Calculated properties

NbMn$_2$Ni$_9$ intermetallic (P4/mmm) by r²SCAN -> colour CIELAB (L*) 83, colour CIELAB (a*) -2, colour CIELAB (b*) -1, colour CIELAB (C*) 3
MgCuAl$_3$ intermetallic (Pnma) by r²SCAN -> energy of formation -0.11 eV/atom
Ti3Zn2Ga (P4/mmm) by r²SCAN -> volume 15.3 Å³/atom
calcium lead bismuth fluoride Ca$_4$PbBiF (Cmcm) by r2SCAN+rVV10 -> mean Bader basin volume (Ca) 15.6 Å³, mean Bader basin volume (Pb) 58.3 Å³, mean Bader basin volume (Bi) 56.5 Å³, mean Bader basin volume (F) 14.6 Å³
ZnV2Te4 (I41/amd) by r2SCAN+rVV10 -> states at the Fermi level 0.16 per eV per atom
AgCs$_5$O$_2$Te (P4/mmm) by r²SCAN -> calculated smallest direct gap 1.456 eV
GaSb(110)/hexagonal MoTe$_2$(0001) stack by r2SCAN+rVV10 -> work of separation 0.236 J/m², shortest distance across 3.74 Å, interface dipole -0.0136 eV
scandium cobalt germanide Sc$_2$Co$_2$Ge (Immm) by r²SCAN -> resistivity times mean free path along worst axis 57.5 ×10⁻¹⁶ Ω m², spin polarisation of current 34 %
ReAg$_3$Br$_6$Cl$_2$ (C2/m) by r2SCAN+rVV10 -> calculated band gap with spin-orbit coupling 0.00 eV
CoNi intermetallic (R$\bar{3}$m) by r²SCAN -> interband ε2 (0.5 eV) 82, interband ε2 (0.75 eV) 52, interband ε2 (1 eV) 34, interband ε2 (1.25 eV) 29, interband ε2 (1.5 eV) 24, interband ε2 (2 eV) 20
Ca$_{0.5}$La$_{0.5}$O$_{1.07}$N$_{0.12}$/4H-SiC by dielectric-dependent PBE0 (remark: a learned potential made the glass) -> calculated insulator gap 3.52 eV
PtSn(10$\bar{1}$0)/Ta$_3$B$_2$(111) stack, coincidence cell 2 by r2SCAN+rVV10 -> work of separation 3.11 J/m², shortest distance across 2.23 Å, contact potential 0.212 eV
Sn$_2$ZnAgTa$_2$TiGe (P4) by r²SCAN -> largest atomic moment 0.91 μB, magnetisation 0.02 T, size of the spin polarisation at Fermi level 7 %, lead of parallel spins over the best other order -5 meV per magnetic atom
MgCo4Zn3 (P4/mmm) by r2SCAN+rVV10 -> net moment 0.78 μB/atom
ordered W$_{0.75}$Mo$_{0.25}$Te$_{0.5}$Se$_{1.5}$ (P$\bar{6}$m2), for T = 300 K by r2SCAN+rVV10 -> lattice thermal conductivity within one 100 nm grain (a) 19 W/(m K), lattice thermal conductivity within one 100 nm grain (b) 19 W/(m K), lattice thermal conductivity within one 100 nm grain (c) 0.29 W/(m K)
calcium silicide Ca$_2$Si$_3$ (Cmcm) by r²SCAN -> energy of formation -0.46 eV/atom
Co5NiIr6 (Immm) by r²SCAN -> net moment 0.00 μB/atom
TaCu$_2$AgTe$_2$S$_2$ (P222) by r²SCAN -> density 5.95 g/cm³, energy above competing phases 30 meV/atom, cohesive energy 4.13 eV/atom
TlTeF5 (Pnma) by r2SCAN+rVV10 -> vibrational free energy (50 K) 41 meV/atom, vibrational free energy (100 K) 35 meV/atom, vibrational free energy (200 K) 14 meV/atom, vibrational free energy (298 K) -16 meV/atom, vibrational free energy (600 K) -149 meV/atom, vibrational free energy (1000 K) -384 meV/atom
ZrPtSi2 (R-3m) by PET-OMat-S (machine-learned potential) -> volume 16.7 Å³/atom
Ag$_3$SO$_4$F (P$\bar{4}$3m), -1% axial strain in the [110] direction by PBEsol -> lowest optical phonon at the zone centre (negative if imaginary) 28.23 cm⁻¹
barium manganese nitride Ba$_3$MnN$_3$ (P6$_3$/m) by r²SCAN -> resistivity times mean free path along worst axis 626 ×10⁻¹⁶ Ω m²
Ca3Mn(SO4)2(OH)6·3H2O (P63/mmc) by r2SCAN+U -> mean on site force constant (Ca) 120 N/m, mean on site force constant (Mn) 532 N/m, mean on site force constant (H) 267 N/m, mean on site force constant (S) 1264 N/m, mean on site force constant (O) 409 N/m
Ta$_5$Mo$_4$Au intermetallic (P4/mmm) by r²SCAN -> bulk modulus 229 GPa